First-principles data

When ScAlV2O6 [P1] is calculated with HSE06, the optical permittivity ε_opt is 4.50, the refractive index n is 2.12, the optical anisotropy Δn is 0.068, the below-bandgap Fresnel reflectance is 0.129 and the electronic polarizability is 13.0 Å³ per formula unit.

When monoclinic CsHSO4 is calculated with r2SCAN, the optical permittivity ε_opt is 2.27, the ε_ionic is 3.73, the refractive index n is 1.51, the optical anisotropy Δn is 0.034, the below-bandgap Fresnel reflectance is 0.041 and the electronic polarizability is 8.17 Å³ per formula unit.

We ran HSE06 on BiB2O4F [P3_2] and found that its optical permittivity ε_opt is 3.50, its refractive index n is 1.87, its optical anisotropy Δn is 0.032, its below-bandgap Fresnel reflectance is 0.092 and its electronic polarizability is 9.16 Å³ per formula unit.

We ran r2SCAN on Ag2CuAsO4 [P1] and found that its optical permittivity ε_opt is 6.28, its ε_ionic is 5.20, its refractive index n is 2.51, its optical anisotropy Δn is 0.174, its below-bandgap Fresnel reflectance is 0.185 and its electronic polarizability is 16.4 Å³ per formula unit.

When NaZnSiO3(OH) [P2_12_12_1] is calculated with r2SCAN, the optical permittivity ε_opt is 2.61, the ε_ionic is 4.31, the refractive index n is 1.62, the optical anisotropy Δn is 0.028, the below-bandgap Fresnel reflectance is 0.055 and the electronic polarizability is 7.67 Å³ per formula unit.

We ran r2SCAN on rocksaline MgMoN2 and found that its optical permittivity ε_opt is 11.2, its ε_ionic is 4.08, its refractive index n is 3.34, its optical anisotropy Δn is 1.187, its below-bandgap Fresnel reflectance is 0.291 and its electronic polarizability is 7.11 Å³ per formula unit.

When Gd5V2O12 [C2] is calculated with r2SCAN+U and HSE06, the optical permittivity ε_opt is 4.35, the ε_ionic is 14.0, the refractive index n is 2.09, the optical anisotropy Δn is 0.167, the below-bandgap Fresnel reflectance is 0.124 and the electronic polarizability is 31.8 Å³ per formula unit.

We ran r2SCAN+U and HSE06 on barbosalite (Fe3(PO4)2(OH)2) and found that its optical permittivity ε_opt is 3.79, its ε_ionic is 5.96, its refractive index n is 1.95, its optical anisotropy Δn is 0.178, its below-bandgap Fresnel reflectance is 0.103 and its electronic polarizability is 20.6 Å³ per formula unit. Experimentally, it has a refractive index of 1.81 (barbosalite, at 589 nm, mean index, natural mineral, minor Mn).

We ran r2SCAN+U and HSE06 on Ba2MnNbO6 [I4/mmm] and found that its optical permittivity ε_opt is 4.94, its ε_ionic is 29.2, its refractive index n is 2.22, its optical anisotropy Δn is 0.150, its below-bandgap Fresnel reflectance is 0.144 and its electronic polarizability is 18.2 Å³ per formula unit.

When NiCoMnF6 [P4_2nm] is calculated with HSE06, the optical permittivity ε_opt is 2.39, the refractive index n is 1.55, the optical anisotropy Δn is 0.026, the below-bandgap Fresnel reflectance is 0.046 and the electronic polarizability is 8.15 Å³ per formula unit.

We ran HSEsol on defect chalcopyrite ZnGa2Te4 [I-4] and found that its optical permittivity ε_opt is 8.66, its lowest zone-center optical phonon frequency is 61 cm-1 and its maximum zone-center phonon frequency with LO-TO splitting is 232 cm-1.

When Ba4BiPO [I4mm] is calculated with r2SCAN and r2SCAN+rVV10, the optical permittivity ε_opt is 8.02, the ε_ionic is 24.8, the refractive index n is 2.83, the optical anisotropy Δn is 0.088, the below-bandgap Fresnel reflectance is 0.229 and the electronic polarizability is 40.5 Å³ per formula unit.

We ran r2SCAN on AgCoS2 [R-3m] and found that its optical permittivity ε_opt is 12.7, its ε_ionic is 0.34, its refractive index n is 3.56, its optical anisotropy Δn is 0.193, its below-bandgap Fresnel reflectance is 0.315 and its electronic polarizability is 13.0 Å³ per formula unit.

When CsZnBP2O8 [P-1] is calculated with HSE06, the optical permittivity ε_opt is 2.41, the refractive index n is 1.55, the optical anisotropy Δn is 0.017, the below-bandgap Fresnel reflectance is 0.047 and the electronic polarizability is 14.3 Å³ per formula unit.

We ran HSE06 on EuCuSF [P4/nmm] and found that its optical permittivity ε_opt is 5.21, its refractive index n is 2.28, its optical anisotropy Δn is 0.278, its below-bandgap Fresnel reflectance is 0.153 and its electronic polarizability is 9.11 Å³ per formula unit.